DFT results

Within DFT-LDA, Ba2ZrTiO6 [Pmm2] is found to have a unit cell volume of 135.0 Å³ and a number of formula units Z of 1.
MgTaRh2 [I4/mmm] was studied in vdW-DF-cx, where its unit cell volume equals 121.8 Å³ and its number of formula units Z equals 2.
Within GGA-PBEsol, MgHfNi [P-62m] is found to have a unit cell volume of 148.7 Å³, a number of atoms in the cell of 9 and a volume per atom of 16.52 Å³.
Within RPBE, spinel CoCr2O4 is found to have a unit cell volume of 602.0 Å³ and a number of formula units Z of 8.